YScCr2O6 [R3]
functional: r2SCAN+U
E above hull: 63 meV per atom
crystal density: 5.07 g cm⁻³